| crystal | space group | theory | remark | result |
|---|---|---|---|---|
| tetragonal As2 In3 P1 | I4̄m2 | DFT-LDA | - | unit cell volume 315.6 Å³; number of atoms in the cell 12 |
| trigonal Cl6 Ga1 Li1 Ni1 | P3̄1c | r2SCAN meta-GGA | not the ground state | unit cell volume 344.9 Å³; number of atoms in the cell 18 |
| trigonal B6 In2 N5 P3 | P3m1 | r2SCAN meta-GGA | - | unit cell volume (Z = 1) 167.3 Å³; volume per atom 10.46 Å³ |
| triclinic Ge1 Os1 P7 Rh1 | P1 | r2SCAN meta-GGA | - | unit cell volume (10 atoms) 159.7 Å³ |
| CaGe2 | P63mc | PET-MAD-S 1.6 (machine-learned potential) | - | unit cell volume 141.1 Å³; number of formula units Z 2 |
| tetragonal Re5 Se2 Ta8 W3 | P4mm | r2SCAN+rVV10 | - | unit cell volume (Z = 1) 305.5 Å³; volume per atom 16.97 Å³ |
| AgCu2AuSn2 | I4mm | DFT (PBEsol) | - | unit cell volume (12 atoms) 212.8 Å³ |
| hexagonal Cs1 Na1 Pb4 Pd3 | P6/mmm | r2SCAN meta-GGA | - | unit cell volume 273.9 Å³; number of formula units Z 1 |
| orthorhombic Ca5 Sb4 | Cmce | r2SCAN+rVV10 | - | unit cell volume (Z = 4) 1089 Å³ |
| cubic Au1 Hf1 In1 Zn1 | F4̄3m | r2SCAN+rVV10 | - | unit cell volume (16 atoms) 293.6 Å³; volume per atom 18.35 Å³ |
| tetragonal Mg1 Nb4 Pt5 | P4/mmm | r2SCAN meta-GGA | - | unit cell volume 160.1 Å³; number of formula units Z 1 |
| orthorhombic Ge7 Si1 | Pmm2 | DFT-LDA | - | unit cell volume 172.1 Å³; number of atoms in the cell 8; volume per atom 21.51 Å³ |
| orthorhombic B3 N1 P2 | Imm2 | r2SCAN meta-GGA | - | unit cell volume (12 atoms) 115.4 Å³; volume per atom 9.616 Å³ |
| orthorhombic Co2 Ge1 | Pnma | PET-OMat-S (machine-learned potential) | - | unit cell volume 139.0 Å³; number of atoms in the cell 12 |
| tetragonal C2 Ge1 Pb1 | P4̄m2 | DFT (PBEsol) | - | unit cell volume 59.17 Å³; number of formula units Z 1 |
| 4H-ZnS | - | DFT (PBEsol) | - | unit cell volume 153.5 Å³; number of atoms in the cell 8 |
| monoclinic Al2 Ba2 Ge2 P1 | C2/m | r2SCAN meta-GGA | - | unit cell volume (14 atoms) 376.0 Å³; volume per atom 26.86 Å³ |
| tetragonal La2 Pb1 S4 | I4̄2d | DFT (PBEsol) | - | unit cell volume 652.0 Å³; number of atoms in the cell 28 |
| tetragonal La2 Mg2 Pd1 | I4/mmm | r2SCAN meta-GGA | - | unit cell volume 273.3 Å³; number of atoms in the cell 10; volume per atom 27.33 Å³ |
| tetragonal Cd1 Se1 Te1 Zn1 | I4̄m2 | DFT (PBE) | - | unit cell volume 948.1 Å³; number of formula units Z 8 |
| monoclinic Cu2 Ir1 Li2 O6 | C2/m | r2SCAN meta-GGA | - | unit cell volume (Z = 2) 225.9 Å³; volume per atom 10.27 Å³ |
| tetragonal Ca2 Hg1 N1 Sb1 | P4/mmm | r2SCAN meta-GGA | - | unit cell volume (5 atoms) 109.1 Å³ |
| tetragonal Fe4 Ga1 Ni2 Sn1 | P4̄m2 | SevenNet-l3i5 (machine-learned potential) | doubtful: it relaxed to a cell whose proportions differ from the given one's by over 8% | unit cell volume 101.1 Å³; number of atoms in the cell 8 |
| KHI2 | C2/c | DFT-LDA | - | unit cell volume 549.9 Å³; number of atoms in the cell 16 |
| Zr4NbN4 | I4/m | DFT (PBEsol) | - | unit cell volume (18 atoms) 229.3 Å³; volume per atom 12.74 Å³ |
| tetragonal Ag3 As4 Mg1 Sr2 | P4̄m2 | r2SCAN meta-GGA | - | unit cell volume (10 atoms) 225.8 Å³ |
| orthorhombic Hf1 Mg1 O5 Ti1 | Cmc2₁ | r2SCAN meta-GGA | - | unit cell volume (Z = 4) 391.5 Å³; volume per atom 12.23 Å³ |
| rhombohedral Ca1 La1 P1 Te1 | R3m | HSE12 | - | unit cell volume (hexagonal axes, Z = 3) 359.3 Å³; volume per atom 29.94 Å³ |
| tetragonal Cu2 S2 Tl1 | I4/mmm | PET-OMat-S (machine-learned potential) | - | unit cell volume (10 atoms) 197.5 Å³ |
| orthorhombic Bi2 Ge1 O5 | Cmc2₁ | r2SCAN meta-GGA | - | unit cell volume 469.0 Å³; number of formula units Z 4; volume per atom 14.66 Å³ |
| rhombohedral Be1 Cd3 Se3 Te1 | R3m | PET-MAD-S 1.6 (machine-learned potential) | - | unit cell volume (hexagonal axes, Z = 3) 645.0 Å³ |
| hexagonal B1 Ir1 | P6₃/mmc | r2SCAN meta-GGA | - | unit cell volume 41.96 Å³; number of formula units Z 2 |